First-principles data

KNa2TaO4 [I-42m] | r²SCAN | hole mass (in the ab plane): 8.5 m_e | hole mass (along c): 5.5 m_e
Cs₂Li₃GaSe₄ [Ibam, no. 72] | r2SCAN+rVV10 | hole mass (along c): 1.1 m_e | hole mass (along a): 2.5 m_e | hole mass (along b): 5.0 m_e
Mg₃CrN₄ [Pmn2₁, no. 31] | r²SCAN | hole mass (along a): 1.5 m_e | hole mass (along c): 1.9 m_e | hole mass (along b): 2.1 m_e
ordered Hg₀.₂₅Cd₀.₇₅Se [Pmn2₁, no. 31] | r2SCAN+rVV10 | hole mass (along a): 0.92 m_e | hole mass (along b): 0.94 m_e | hole mass (along c): 1.3 m_e
Sr₃Y₂BiCu₃FeO₁₂ [Amm2, no. 38] | r2SCAN+U | hole mass (along a): 0.45 m_e | hole mass (along b): 0.46 m_e
CdSiSb2 [I-42d] | r2SCAN+rVV10 | hole mass (in the ab plane): 0.32 m_e | hole mass (along c): 0.14 m_e
C6H2CaO4S [Pbcm] | r2SCAN+rVV10 | hole mass (along b): 0.92 m_e | hole mass (along a): 4.5 m_e
RbKCuF₆ [P312, no. 149] | r²SCAN | hole mass (in the ab plane): 29 m_e | hole mass (along c): 18 m_e